Crystal & Space group & Method & Result \\
\hline
Ti2Nb4Mo3 & P-3m1 & DFT (r2SCAN) & resistivity times mean free path along worst axis 8.69 ×10⁻¹⁶ Ω m² \\
La3IrIn5 & P-62m & DFT (r2SCAN) & resistivity times mean free path along worst axis 56.7 ×10⁻¹⁶ Ω m² \\
Ti3Ni2Cu & Cmmm & DFT (r2SCAN) & resistivity times mean free path along worst axis 15.0 ×10⁻¹⁶ Ω m² \\
SrMg2Ir & Cmcm & DFT (r2SCAN) & resistivity times mean free path along worst axis 20.9 ×10⁻¹⁶ Ω m² \\
CaFeP & P4/nmm & r2SCAN+rVV10 & resistivity times mean free path along worst axis 868 ×10⁻¹⁶ Ω m²; spin polarisation of current 7 % \\
Ni5GeSb & P4/mmm & DFT (r2SCAN) & resistivity times mean free path along worst axis 15.4 ×10⁻¹⁶ Ω m² \\
Fe14GaSi & P4/mmm & DFT (r2SCAN) & resistivity times mean free path along worst axis 21.8 ×10⁻¹⁶ Ω m²; spin polarisation of current 56 % \\
ordered Mg0.5Zn1.5Al & C2/c & DFT (r2SCAN) & resistivity times mean free path along worst axis 8.98 ×10⁻¹⁶ Ω m² \\
Mg6Au5Zn & Immm & DFT (r2SCAN) & resistivity times mean free path along worst axis 11.3 ×10⁻¹⁶ Ω m² \\
BaCuIn6 & P4/mmm & DFT (r2SCAN) & resistivity times mean free path along worst axis 32.3 ×10⁻¹⁶ Ω m² \\
Zr3NbSb & C2/m & DFT (r2SCAN) & resistivity times mean free path along worst axis 28.7 ×10⁻¹⁶ Ω m² \\
Y8CuAg2 & C2/m & DFT (r2SCAN) & resistivity times mean free path along worst axis 33.8 ×10⁻¹⁶ Ω m²; spin polarisation of current 2 % \\